DFT results

compound, case, method, "E_bind (Fermi level in the middle of the gap, isolated defects minus complex) [eV]", "E_bind (Fermi level at the conduction band minimum, isolated defects minus complex) [eV]", "E_bind (neutral pair from neutral constituents, isolated defects minus complex) [eV]"
baddeleyite-type hafnia, indium–indium complex (In_Hf–In_Hf), HSE06, -0.17, -0.17, 1.28